Calculated properties

formula; symmetry; method; result
KBaPtBi; Ama2, No. 40; r2SCAN+rVV10; cell volume V (Z = 4) 542.7 Å³
ordered In0.5Ga0.5Te; P2/m, No. 10; DFT (PBE); "volume of the conventional unit cell (12 atoms) 343.0 Å³; volume per atom 28.58 Å³"
CdZnO2; Cmmm, No. 65; MACE-MPA-0 (machine-learned potential); "volume of the unit cell 245.2 Å³; number of formula units Z 4"
Pd3Se4; C2/m, No. 12; r2SCAN meta-GGA; "conventional cell volume (Z = 2) 276.2 Å³; volume per atom 19.73 Å³"
Sr12Ag2AlIn; Cmmm, No. 65; r2SCAN meta-GGA; "unit-cell volume 1383 Å³; number of formula units Z 2; volume per atom 43.22 Å³"
Sm5Mg14Bi5; P4/mmm, No. 123; r2SCAN meta-GGA; "volume of the unit cell 641.3 Å³; number of formula units Z 1; volume per atom 26.72 Å³"
LiSrAuC4; C2, No. 5; r2SCAN meta-GGA; "unit cell volume 251.2 Å³; number of atoms in the cell 14"
K2PaSb2Se6; C2/m; r2SCAN+rVV10; "unit-cell volume 694.3 Å³; number of formula units Z 2"
Sc2Ti2BiSb; I4mm, No. 107; DFT-LDA; "unit cell volume 244.5 Å³; number of formula units Z 2"
FeNi3; Cmmm, No. 65; PET-OMat-S (machine-learned potential); "cell volume V 88.01 Å³; number of atoms in the cell 8"
CdHg4S3Te2; Imm2, No. 44; r2SCAN meta-GGA; "cell volume 592.3 Å³; number of formula units Z 2"
Al2IrO6; P42/mnm, No. 136; r2SCAN meta-GGA; "unit cell volume 170.5 Å³; number of formula units Z 2"
NaZnP; P4/nmm, No. 129; r2SCAN meta-GGA; "unit-cell volume 111.0 Å³; number of formula units Z 2"
LiInF4; R-3m, No. 166; DFT (PBE); volume of the conventional unit cell (hexagonal axes, 18 atoms) 218.9 Å³
ZrTi2O6; P1; r2SCAN meta-GGA; cell volume V (36 atoms) 392.8 Å³
TlPbAcBr6; P42nm, No. 102; r2SCAN+rVV10; unit cell volume (Z = 2) 737.6 Å³
ScMnAsO; P4/nmm, No. 129; rVV10; "volume of the unit cell (8 atoms) 116.5 Å³; volume per atom 14.56 Å³"
Zn2Sb2O7; C2/m; SevenNet-0 (machine-learned potential); volume of the unit cell (22 atoms) 331.3 Å³
BaCu2Ga; Pmmn, No. 59; r2SCAN meta-GGA; cell volume (8 atoms) 179.1 Å³
Ni3GaSi2; P6/mmm, No. 191; r2SCAN meta-GGA; "conventional cell volume 77.52 Å³; number of formula units Z 1"
BaAl2S4; Ama2; r2SCAN meta-GGA; "unit cell volume (Z = 4) 739.0 Å³; volume per atom 26.39 Å³"
CrFe3Co4; Fmm2; DFT (PBEsol); cell volume (Z = 4) 323.9 Å³
HfMo3Ti2N6; P3m1; r2SCAN meta-GGA; cell volume (Z = 1) 122.5 Å³
MoFe4; I4/mmm, No. 139; r2SCAN meta-GGA; "unit cell volume (Z = 2) 123.7 Å³; volume per atom 12.37 Å³"
SrCuO4; P-1, No. 2; r2SCAN+D3(BJ); "unit-cell volume 154.1 Å³; number of formula units Z 2; volume per atom 12.84 Å³"
K2NiF4-type Sr2TiO4; -; r2SCAN meta-GGA; "volume of the unit cell 191.3 Å³; number of atoms in the cell 14"
La2AgAuO6; Pm, No. 6; DFT (PBEsol); volume of the unit cell (10 atoms) 147.5 Å³
ZnO; I4/m, No. 87; HSE06 hybrid DFT; "volume of the unit cell 228.8 Å³; number of formula units Z 8; volume per atom 14.30 Å³"
Mg2VSe4F; Pm, No. 6; r2SCAN+rVV10; "cell volume V 1237 Å³; number of formula units Z 8"
Mg2SeTe; P3m1, No. 156; SCAN; "unit cell volume 118.5 Å³; number of formula units Z 1"
Hf32CuC28S8; R3m, No. 160; DFT (PBEsol); "unit-cell volume (hexagonal axes, 207 atoms) 2797 Å³; volume per atom 13.51 Å³"
Nb5WGa2; P-4m2; SevenNet-l3i5 (machine-learned potential); "cell volume 137.2 Å³; number of atoms in the cell 8"